Calculated properties

We ran r²SCAN on V3Cr (Immm) and found that its E_above_hull is 16 meV/atom, its crystal binding energy relative to isolated atoms is 4.36 eV per atom, its total density of states (TDOS) at E_F is 1.16 per eV per atom, its γ_bare is 10.96 mJ/(mol K²) and its volumetric mass density is 6.69 g cm⁻³.